Calculated properties

## trimanganese carbide (Mn3C) (Cmcm)
r2SCAN results
logarithmic derivative of the magnetic moment with respect to volume: 1.26
modulus of hydrostatic compression: 106 GPa

## calciotantite (CaTa4O11)
HSE06 results
E_f: -3.06 eV/atom

## Os on GaAs(001)
r2SCAN results
interfacial energy σ: 2.04 J/m2

## rhombohedral LAO (R-3c), vacancy–hafnium complex (V_La–Hf_Al)
HSE06 results
μ_spin(q = -1): 1 Bohr magnetons
μ_spin(q = -2): 0 Bohr magnetons

## tetragonal BaMoO4 (001)/cubic GaAs (100) junction
r²SCAN+rVV10 results
W_sep: 0.757 J/m2
shortest interatomic distance across the interface: 2.11 Å
interface dipole potential step ΔV: -1.49 eV

## Mn(PF6)2 (P-1)
HSE06 results
calculated bandgap energy: 7.36 eV

## HfZr2Al (P4/mmm)
r2SCAN results
Fermi-level DOS including spin-orbit effects: 0.76 per eV per atom
cohesive energy per atom with spin-orbit coupling (SOC): 5.48 eV/atom

## PrPO4 (P21/c)
r2SCAN results
root-mean-square displacement of oxygen atoms along a at 298 K: 0.084 Å
rms displacement u_rms of O along [010] at T = 298 K: 0.091 Å
root-mean-square displacement of oxygen along the c axis at 298 K: 0.086 Å

## CaAu4Zn9 (I4/mcm)
r2SCAN results
resistivity–mean free path product along the worst axis: 16.6 ×10⁻¹⁶ Ω m²

## Na2Hg2GeSn (P-6m2)
BEEF-vdW results
optical reflectance for 589 nm light: 68.99 %
real refractive index (589 nm): 2.799
extinction coefficient k at 589 nm: 4.655
real refractive index (193 nm): 0.565
extinction coefficient k at 193 nm: 1.469

## InAs0.375Sb0.625/In0.4375Ga0.5625Sb on In0.5625Al0.4375Sb(001)
HSE06 + spin-orbit coupling results
remark: a layer has next to no gap
conduction-band edge of In0.4375Ga0.5625Sb above that of InAs0.375Sb0.625: 0.292 eV
valence-band edge of InAs0.375Sb0.625 above that of In0.4375Ga0.5625Sb: -0.162 eV
calculated band gap of InAs0.375Sb0.625: -0.034 eV
calculated band gap of In0.4375Ga0.5625Sb: 0.096 eV

## Li4HgAs2 (R-3m)
r2SCAN results
average volume per atom: 20.9 Å³/atom